DFT results

Cu3Pt12Pd [P4/mmm] by DFT (r2SCAN) → Pd-4d N(EF) per eV per Pd atom 0.82, Pt-5d N(EF) per eV per Pt atom 0.85, Cu-3d N(EF) per eV per Cu atom 0.26